* CuMgInTe3 [Cm], N on Te's site, site 2a at 0.84 0 0.6, in the growth that favours it most: r²SCAN+rVV10 with HSE06 band edges formation energy with Fermi level at valence band top (charge 0) 2.67 eV, formation energy with Fermi level at valence band top (charge -1) 2.72 eV
* Au (100) covered by TeO₂ (101): r²SCAN+rVV10 (remark: an idealized interface; this method failed its lab check) inverse interface capacitance with frozen ions -0.2 m²/F, added equivalent oxide thickness with frozen ions -0.1 Å
* Zr3Pd4Bi4 [Pm]: r2SCAN resistivity times mean free path along worst axis 107 ×10⁻¹⁶ Ω m²
* Y3Mg3Au2Zn [P-62m]: r2SCAN field gradient Vzz (Y) 4.38 ×10²¹ V/m², field gradient's asymmetry (Y) 0.20, field gradient Vzz (Mg) 0.42 ×10²¹ V/m², field gradient's asymmetry (Mg) 0.33, quadrupole coupling size (Mg) 2.03 MHz, highest NQR line (Mg) 0.595 MHz
* Ga₃RuZr₂ [#194]: r2SCAN absorption of a small sphere in water (400 to 700 nm) 12 μm²/μm³, absorption of a small sphere in water (700 to 1350 nm) 4.2 μm²/μm³
* ZnCuAgSiTe₄ [#82]: r²SCAN+SOC (remark: The undoped crystal's own electrons and holes change the coefficient by 10 μV/K or more up to 10¹⁹ per cm³ at 600 K and up to 10¹⁹ at 900 K, and the second set's often at heavier doping and lower temperature too. Those values, of which some even have their sign reversed, hang on the gap, and on giving electrons and holes the same relaxation time. r2SCAN usually makes a gap too narrow. HSE06 gives these bands a gap of 0.79 eV) undoped conductivity over relaxation time (300 K) 0.0018 ×10¹⁸ per Ω m s, undoped conductivity over relaxation time (600 K) 0.14 ×10¹⁸ per Ω m s, undoped conductivity over relaxation time (900 K) 0.82 ×10¹⁸ per Ω m s
* Cs2LiVSe4 [Fddd]: r²SCAN+rVV10 hole mass (along a) 1.1 m_e, hole mass (along b) 2.0 m_e, hole mass (along c) 3.9 m_e
* PdLa₂S₃ [#15]: HSE06+SOC undoped Seebeck coefficient (best conducting, 900 K) -280 μV/K, undoped Seebeck coefficient (second, 900 K) -840 μV/K, undoped Seebeck coefficient (third, 900 K) -486 μV/K
* CoSn2O5 [Cmcm], (110) surface, ending in 2 O over O: r²SCAN+U tensile surface stress averaged over directions 1.1 N/m
* CuC₄ONH₇Cl [#12], CB electrons: HSE06+SOC Seebeck coefficient at 900 K (doping 1e+18 per cm³) -763 μV/K, Seebeck coefficient at 900 K (doping 1e+19 per cm³) -564 μV/K, Seebeck coefficient at 900 K (doping 1e+20 per cm³) -366 μV/K, Seebeck coefficient at 900 K (doping 1e+21 per cm³) -165 μV/K
* wurtzite ZnS [P63mc], at 600 K: r2SCAN frequency below which heat is carried (50%) 52 cm-1, frequency below which heat is carried (90%) 111 cm-1
* Bi2Te2O5(TeO3)2 [P21/c]: r2SCAN shear modulus 25.7 GPa, Young's modulus 63.7 GPa, Poisson ratio 0.24, density 6.90 g/cm³, hydrostatic bulk modulus 39.9 GPa, universal anisotropy index 0.74 [lab value: Bi2Te2O5(TeO3)2 (chekhovichite, P21): density = 7.005 g/cm³ (from X-ray cell)]
* FeSc₅ [#12]: r2SCAN elastic constant (C11) 112 GPa, elastic constant (C12) 29.5 GPa, elastic constant (C13) 33.2 GPa, elastic constant (C22) 124 GPa, elastic constant (C23) 37.2 GPa, elastic constant (C33) 98.6 GPa
* Y3Co4B4C3 [I4/mmm]: r2SCAN interband ε2 (0.5 eV) 39, interband ε2 (0.75 eV) 30, interband ε2 (1 eV) 27, interband ε2 (1.25 eV) 28, interband ε2 (1.5 eV) 26, interband ε2 (2 eV) 20
* KHoP4O12 [C2/c], at 300 K: r2SCAN lattice thermal conductivity 1.3 W/(m K), isotopically pure lattice thermal conductivity 1.4 W/(m K), lattice thermal conductivity in 100 nm grains 1.2 W/(m K), lattice thermal diffusivity 0.65 mm²/s, isochoric heat capacity 2.07 MJ/(m³ K), heat capacity weighted anharmonic linewidth percent of frequency 4.0
* AlGaB₂Sb₄ [#25], +1% biaxial strain parallel to (001): optPBE-vdW lowest optical phonon at the zone centre (negative if imaginary) 63.72 cm⁻¹
* SnNbMoO6 [P42nm]: r²SCAN+U distance to the next valence band of its spin 0.18 eV
* Pt₃La₂P [#69]: r2SCAN states at the Fermi level per eV per atom of its element (La 5d) 0.42, states at the Fermi level per eV per atom of its element (La 4f) 0.048, states at the Fermi level per eV per atom of its element (Pt 5d) 0.27, states at the Fermi level per eV per atom of its element (P 3p) 0.25
* rhombohedral chromium triiodide: r²SCAN+U+rVV10 and HSE06 electronic permittivity 5.85, ionic permittivity 0.77, refractive index 2.42, birefringence 0.318, reflectance below the gap 0.172, electronic polarisability 20.3 Å³ per formula unit
* V4Cr3Pt [P4/mmm]: r2SCAN states at the Fermi level per eV per atom of its element (V 3d) 0.83, states at the Fermi level per eV per atom of its element (Cr 3d) 0.26, states at the Fermi level per eV per atom of its element (Pt 5d) 0.40
* PaPb₂K₃S₆ [#12], T = 300 K: r²SCAN+rVV10 lattice thermal conductivity (a) 1.5 W/(m K), lattice thermal conductivity (b) 1.4 W/(m K), lattice thermal conductivity (c) 1.0 W/(m K)
* W3MoTe2Se6 [P-6m2]: r²SCAN and r²SCAN+rVV10 (remark: signs depend on the cell's orientation) Pockels coefficient (r22) -0.07 pm/V
* TlPb2YCl8 [P2/m]: r²SCAN+rVV10 distance to the next valence band 0.37 eV
* CeCaTl₂Se₄ [#10]: r²SCAN+rVV10 electron density of states mass 19 m_e, effective density of conduction states at 300 K 2.2e+21 per cm³, distance to the next conduction band 0.01 eV, hole mass 0.68 m_e, hole density of states mass 0.79 m_e, effective density of valence states at 300 K 1.8e+19 per cm³